Simulation summary

According to PET-MAD-S 1.6 (machine-learned potential), the Nb-Pt compound Nb4Pt (space group R-3m, no. 166) has a unit cell volume (hexagonal axes) of 262.6 Å³ and a number of formula units Z of 3.
At the r²SCAN level, zinc-blende CdTe (space group F-43m) shows a unit cell volume (8 atoms) of 282.0 Å³.
According to PET-OMAD-S (machine-learned potential), InAl4P3Sb2 (space group R3m, no. 160) has a unit cell volume (hexagonal axes) of 739.3 Å³ and a number of formula units Z of 3.
At the r²SCAN level, Dy3(SeO3)4F (space group P63mc, no. 186) shows a unit cell volume (Z = 2) of 628.4 Å³.
At the r²SCAN+rVV10 level, La2Th (space group I4/mmm) shows a unit cell volume (6 atoms) of 206.2 Å³.
At the r²SCAN level, the Ba-La-Ru compound BaLa2Ru (space group R3m, no. 160) shows a unit cell volume (hexagonal axes) of 469.4 Å³, a number of formula units Z of 3 and a volume per atom of 39.12 Å³.
According to HISS, Ca4Ru4B3C (space group I4mm, no. 107) has a unit cell volume (24 atoms) of 507.1 Å³.
At the MACE-MPA-0 (machine-learned potential) level, Cd2Si2P3As (space group C2, no. 5) shows a unit cell volume of 360.2 Å³ and a number of atoms in the cell of 16.
At the r²SCAN+rVV10 level, C14H13NO6 (space group P-1, no. 2) shows a unit cell volume of 599.8 Å³, a number of formula units Z of 2 and a volume per atom of 8.820 Å³.
At the SevenNet-l3i5 (machine-learned potential) level, Ni3PdPt4Pb4 (space group Cm) shows a unit cell volume of 440.7 Å³ and a number of formula units Z of 2.
According to GGA-PBEsol, ScCuSi (scandium copper silicide) (space group Cmcm, no. 63) has a unit cell volume (12 atoms) of 185.0 Å³.
According to r²SCAN+rVV10, ilmenite-type ZnGeO3 (space group R-3) has a unit cell volume (hexagonal axes, 30 atoms) of 293.3 Å³ and a volume per atom of 9.778 Å³.